We ran r2SCAN+SOC on hole-type charge carriers in AgAlSeTe [I2₁2₁2₁] and found that its max. power factor/τ (Seebeck magnitude ≥ 100 μV/K, T = 300 K) is 14 ×10¹⁰ W/(m K² s).

When Fe₃Ge [Pm3̄n] is calculated with r2SCAN, the intensity reflection coefficient at 450 nm is 62 %, the intensity reflection coefficient at 550 nm is 61 %, the intensity reflection coefficient at 633 nm is 63 % and the intensity reflection coefficient at 650 nm is 63 %.

When B₂Fe₂Lu [I4/mmm] is calculated with r2SCAN, the calculated band-gap energy is 0.0 eV.

When C₂Fe₄GaZn [P6̄m2] is calculated with r2SCAN, the Fe 3d orbital occupancy per atom is 6.7, the centre of gravity of the occupied Fe 3d states with respect to the Fermi energy is -2.77 eV, the Zn 3d orbital occupancy per atom is 10, the centre of gravity of the occupied Zn 3d states with respect to the Fermi energy is -7.24 eV, the Ga 4s orbital occupancy per atom is 1.1 and the centre of gravity of the occupied Ga 4s states with respect to the Fermi energy is -7.29 eV.

We ran r2SCAN on Ag₂AlY [Fm3̄m] and found that its plasma energy is 5.01 eV, its RMS Fermi velocity is 7.51 ×10⁵ m/s and its resistivity–mean free path product (ρλ) is 15.3 ×10⁻¹⁶ Ω m².

When C₁₄H₁₉N₃O₃ [P1̄] is calculated with r2SCAN+rVV10, the m*h (∥ [11̄0]) is 4.1 m_e.

When PtSSe [P3m1] is calculated with r2SCAN+rVV10, the average Bader charge of Pt is 0.34 e, the average Bader charge of Se is -0.01 e and the average Bader charge of S is -0.33 e.

We ran PBEsol on Pb4CGe3 [P-4m2] and found that its lowest zone-centre optic mode frequency (negative when imaginary) is 23.33 cm-1.

When F₂H₄P₂Sn [C2/m] (biaxially strained by -1% in the (001) plane) is calculated with r2SCAN+D3(BJ), the strain energy Es is 0.577 meV per atom and the mean biaxial stress (tension positive) is -0.655 GPa.

We ran r2SCAN on CeLi₈Se₆ [R3̄] and found that its effective mass of holes in the a–b plane is 2.7 m_e and its effective mass of holes in the c direction is 2.3 m_e.

We ran r2SCAN+rVV10 with HSE06 band edges on a SiSe₂(010)/RbSmO₂(0001) stack (remark: 4f levels left out) and found that its VBO (SiSe₂ − RbSmO₂) is -1.87 eV and its CBO (SiSe₂ − RbSmO₂) is -4.09 eV.

When Al₃InN₃P [P3m1] is calculated with r2SCAN, the lowest zone-centre optic mode frequency (negative when imaginary) is 89.85 cm-1.